DFT results

* NaSbBr₄ (space group C2, #5): HSE06 calculated energy gap 2.90 eV
* Y2Rh6SiB (space group Fm-3m): r2SCAN ε_2 at 0.5 eV excluding the intraband (Drude) term 4.4, ε_2 at 0.75 eV excluding the intraband (Drude) term 3.5, ε_2 at 1 eV excluding the intraband (Drude) term 13, ε_2 at 1.25 eV excluding the intraband (Drude) term 25, ε_2 at 1.5 eV excluding the intraband (Drude) term 37, ε_2 at 2 eV excluding the intraband (Drude) term 28
* TaNb₁₄Rh (space group P4/mmm, #123): r2SCAN enthalpy of formation -0.09 eV per atom
* BaSrAg₂Ge₆ (space group Amm2, #38): PBEsol electronic density of states near the Fermi level (within about 0.4 eV) 0.284 states/eV per atom, frequency of the highest optical mode at Γ in the computed cell 210.0 cm^-1, alloy formation enthalpy from the I4mm parent compounds SrAgGe₃ and BaAgGe₃ 0.971 meV atom⁻¹
* Ta₂ZrC₃ (space group P4/nmm, #129): r2SCAN (remark: doubtful) bulk resistivity at room temperature 33.7 μΩ·cm
* a-Si₁₃As₁₇Te₂₁S₄₉: a learned potential mass density 3.204 g cm⁻³, atomic number density 32.766 atoms/nm³, mean coordination number 2.474
* RhCoAl₂ (space group Fm3̄m, #225), neutral Rh-on-Co antisite defect (RhCo), 32-atom cell, chemical potentials of the pure elements: r2SCAN ΔE_f -1.28 eV
* V₆Rh₅Pt (space group Immm, #71): r2SCAN plasma frequency ω_p 3.85 eV, rms Fermi velocity ⟨v_F²⟩^(1/2) 3.15 ×10⁵ m/s, interconnect figure of merit ρλ 12.1 ×10⁻¹⁶ Ω m², smallest principal plasma frequency 3.70 eV, plasma frequency along the direction where it is highest 4.10 eV, resistivity scaling figure of merit ρλ for the best axis 11.5 ×10⁻¹⁶ Ω m²
* Cs2MoOF5 (space group I4mm), -2.4% biaxial strain in the (001) plane: r2SCAN atomic volume 20.7 Å^3/atom
* PdNbO₄ (space group I4₁md, #109): r2SCAN ρ 6.22 g cm⁻³, cohesion energy 5.45 eV per atom
* Cs6ZnF8 (space group R-3): HSE06 calculated energy gap 7.07 eV
* KRaY(BO₃)₂ (space group R3m, #160): r2SCAN 3p orbital population per K atom (occupied states) 6.0, centroid of the occupied K 3p PDOS (E_VBM = 0) -12.34 eV, 4d orbital population per Y atom (occupied states) 1.2, centroid of the occupied Y 4d PDOS (E_VBM = 0) -3.43 eV, 2p orbital population per B atom (occupied states) 1.1, centroid of the occupied B 2p PDOS (E_VBM = 0) -4.32 eV
* LaY₃In₄O₁₂ (space group Pm, #6): PBEsol average electron effective mass 0.39 m_0
* KCl2 (space group C2/m): r2SCAN+rVV10 electron effective mass at 9° from [101̄] 0.81 m_0, electron effective mass along b 11 m_0
* CeGaSe₂ (space group P2₁/m, #11): r2SCAN average electron effective mass 8.70 m_0
* Ir(111) coating on Ta-ended Ta₂N(0001) (ε-Fe2N type): r2SCAN+rVV10 interface spacing 2.14 Å